| Compound | Space group | Method | Cl quadrupolar coupling magnitude [MHz] | Maximum chlorine nuclear quadrupole resonance (NQR) frequency [MHz] |
|---|---|---|---|---|
| C13H15ClN2O | P2_1, #4 | r²SCAN+rVV10 | 68.7 | 34.4 |